Simulation summary

triclinic FLa3Mo4O16 (P-1), V(F) center; r²SCAN with HSE06 band edges; number of unpaired electrons (q = +1) 0.00; number of unpaired electrons (q = 0) 1
Cd4TeSe2S (I-42m); r²SCAN+rVV10; computed Eg (direct) 1.08 eV; computed band gap with SOC 0.96 eV
amorphous (HfO2)0.503(Y2O3)0.148(Ta2O5)0.142(ZrO2)0.206; r²SCAN+rVV10 (remark: a learned potential made the glass); density 7.599 g/cm³; Young's modulus 127.343 GPa; cation coordination number (mean) 6.370; mean bond length 2.134 angstrom; formation energy per atom -3.591 eV atom⁻¹
orthorhombic Cu2MgO4 (Pmna); PBEsol+U; computed bandgap energy 0.46 eV
hexagonal AlC2GaHf4 (P-6m2); r2SCAN; average volume per atom 16.4 Å³/atom
PtAlIrO6 (P-31c); r2SCAN; net spin moment 0.22 Bohr magnetons per atom
tetragonal CoGaTi2(110) surface (P4/mmm), 9.8 Å slab; HSE06; computed bandgap energy 0.00 eV
cubic PbPd7 (Fm-3m), fixed Ag7Pb cell; PET-OMat-S (machine-learned potential); shear modulus (VRH average) 14.34 GPa; Hill Young's modulus EH 39.44 GPa; elastic stiffness c11 62.56 GPa; elastic stiffness c12 47.96 GPa; elastic stiffness c44 22.47 GPa; Poisson's ratio (Hill) 0.376
trigonal Bi2Pb2STe4 (P-3m1); r²SCAN+rVV10; compression modulus 35 GPa
Sn2GeSi5 (P-42m); HSE06; computed smallest valence-to-conduction band gap at the same k-point 0.907 eV
triclinic AgO14P4V2 (P-1); HSE06; computed Eg (direct) 1.59 eV
Pd4B (C2/c); r2SCAN; average volume per atom 13.6 Å³/atom